Calculated properties

MnNi10 (C2/m) / r2SCAN / total magnetic moment per atom 0.94 μB/atom